[r2SCAN] ScTi2Ni9 [P4/mmm]: quadrupole coupling size (Ti) = 0.851 MHz, highest NQR line (Ti) = 0.182 MHz
[r2SCAN] Ba2 Ga1 In3 Zn4 [P-4m2, no. 115]: shear modulus = 22.5 GPa, Young's modulus = 58.3 GPa, Poisson ratio = 0.29, density = 6.38 g/cm³, hydrostatic bulk modulus = 47.0 GPa, universal anisotropy index = 0.17
[r2SCAN] In3 Mg1 Na4 [P-4m2, no. 115]: colour CIELAB (L*) = 86, colour CIELAB (a*) = 2, colour CIELAB (b*) = -1, colour CIELAB (C*) = 3
[r2SCAN+rVV10] P2 S6 Ti1 [R3, no. 146]: formation energy = -0.68 eV per atom
[r2SCAN] Al4 Cu1 Ge2 La1 [R-3m, no. 166]: formation energy = -0.44 eV per atom
[r2SCAN+U] Li2MnSiO4 [Pmn21]: net magnetic moment = 0.00 μB per atom
[HSE06] zinc-blende indium monophosphide, Be_In–Va_In center (remark: Be_In–v_In can rearrange into a lower defect): net spin moment (charge -3) = 1 μB
[r2SCAN] Au1 Ga3 In1 [P21/m, no. 11]: field gradient Vzz (In) = 10.9 ×10²¹ V/m², field gradient's asymmetry (In) = 0.68, quadrupole coupling size (In) = 203 MHz, highest NQR line (In) = 32.5 MHz